{"formula": "GaAl(BO3)2", "sg": "C2", "xc": "r2SCAN", "conventional cell volume [Å³]": 329.6, "number of atoms in the cell": 40, "volume per atom [Å³]": 8.240}
{"formula": "Li2Be(CO3)2", "sg": "R3", "xc": "r2SCAN", "unit cell volume (hexagonal axes) [Å³]": 320.4, "number of atoms in the cell": 33}
{"formula": "VRu2Rh", "sg": "P4/mmm", "xc": "r2SCAN", "cell volume V (Z = 1) [Å³]": 53.72}
{"formula": "orthorhombic TiNiSi", "xc": "r2SCAN", "volume of the conventional unit cell [Å³]": 155.7, "number of atoms in the cell": 12}